| Compound | Symmetry | Theory | Volume per atom [Å^3/atom] |
|---|---|---|---|
| LaNdOs2P2O2 | P4mm | DFT-r2SCAN | 17.2 |